Ga2AlP2As (Pmm2, No. 25)
functional: DFT (r2SCAN)
unit cell volume (Z = 2): 253.4 Å³

Na4I3Cl (Pm-3m, No. 221)
functional: PET-MAD-S 1.6+D3(BJ) (machine-learned potential)
unit cell volume: 238.3 Å³
number of formula units Z: 1

KVF6 (Ia-3)
functional: DFT (r2SCAN)
unit cell volume (64 atoms): 976.6 Å³

Hf3NiRh2 (P4/mmm, No. 123)
functional: DFT-PBEsol
conventional cell volume: 98.47 Å³
number of formula units Z: 1

Ir2ZnGa (Fm-3m)
functional: PET-OMat-S (machine-learned potential)
cell volume V (16 atoms): 225.0 Å³

LaAlN2 (P3_1, No. 144)
functional: hybrid DFT (HSE06)
volume of the conventional unit cell: 518.4 Å³
number of atoms in the cell: 36
volume per atom: 14.40 Å³

ScCrTaO7 (P1, No. 1)
functional: r2SCAN+rVV10
unit cell volume: 127.5 Å³
number of atoms in the cell: 10

BaMg2H6 (P4/mmm, No. 123)
functional: DFT (r2SCAN)
unit cell volume (9 atoms): 124.3 Å³

ordered CaSn0.5Ge0.5Se2 (P2/m, No. 10)
functional: r2SCAN+rVV10
volume of the unit cell (8 atoms): 204.5 Å³

AgCu2Sn (Amm2)
functional: SevenNet-0 (machine-learned potential)
unit cell volume (16 atoms): 258.8 Å³

SO4 (C2/c, No. 15)
functional: r2SCAN+D3(BJ)
cell volume: 293.2 Å³
number of atoms in the cell: 20
volume per atom: 14.66 Å³

terbium tetraboride (P4/mbm, No. 127)
functional: revPBE+D3
cell volume V (Z = 4): 198.2 Å³

dicopper antimonide (P4/nmm, No. 129)
functional: SevenNet-l3i5 (machine-learned potential)
conventional cell volume (Z = 2): 98.77 Å³
volume per atom: 16.46 Å³

CsLiHgF6 (P-31c, No. 163)
functional: PET-MAD-S 1.6 (machine-learned potential)
unit cell volume (18 atoms): 334.9 Å³
volume per atom: 18.60 Å³

Zn3Ga2O6 (Cm, No. 8)
functional: SevenNet-l3i5 (machine-learned potential)
unit cell volume (Z = 2): 254.5 Å³
volume per atom: 11.57 Å³

Ti3TaGa2N2 (P3m1, No. 156)
functional: DFT (r2SCAN)
unit cell volume (8 atoms): 104.8 Å³

C4H9Li2MoNO9 (C2/m, No. 12)
functional: r2SCAN+U+rVV10
unit cell volume (Z = 4): 921.4 Å³

LaAg5Te4 (Immm, No. 71)
functional: r2SCAN+rVV10
unit cell volume (Z = 2): 553.0 Å³

Al31RuO48 (R3, No. 146)
functional: DFT (r2SCAN)
conventional cell volume (hexagonal axes): 2059 Å³
number of atoms in the cell: 240
volume per atom: 8.580 Å³

CuAl (P2_13, No. 198)
functional: DFT (r2SCAN)
unit cell volume (8 atoms): 106.6 Å³

TiNiSi-type MnNiGe
functional: DFT (r2SCAN)
conventional cell volume (12 atoms): 158.0 Å³

NbGa (Cmcm, No. 63)
functional: vdW-DF3-opt2
cell volume: 131.1 Å³
number of atoms in the cell: 8

MgB2GeO6 (R-3)
functional: AM05
conventional cell volume (hexagonal axes, Z = 3): 266.5 Å³

GeSeS (Pmmn, No. 59)
functional: r2SCAN+rVV10
unit-cell volume: 143.2 Å³
number of formula units Z: 2

Ru7C (P-6m2, No. 187)
functional: DFT (r2SCAN)
unit cell volume (Z = 1): 100.9 Å³
volume per atom: 12.61 Å³

InGaO3 (R3c, No. 161)
functional: revPBE+D3(BJ)
volume of the unit cell (hexagonal axes): 340.8 Å³
number of atoms in the cell: 30
volume per atom: 11.36 Å³

Ta11CrGe24 (C222, No. 21)
functional: DFT-PBEsol
cell volume V: 1127 Å³
number of atoms in the cell: 72

PdIn2 (I4/mcm, No. 140)
functional: MACE-MPA-0 (machine-learned potential)
volume of the unit cell (12 atoms): 253.5 Å³

Cd2Zn2Te3Se (C2, No. 5)
functional: HSE06+D3
volume of the conventional unit cell: 461.8 Å³
number of formula units Z: 2

MgBePb4S6 (Cm, No. 8)
functional: PET-MAD-S 1.6 (machine-learned potential)
unit cell volume: 627.1 Å³
number of formula units Z: 2

CdFe2SiO6 (P-3m1, No. 164)
functional: DFT-PBEsol
cell volume V (Z = 1): 105.7 Å³

PtSc2S4 (P2_1/c, No. 14)
functional: r2SCAN+rVV10
cell volume V: 255.4 Å³
number of formula units Z: 2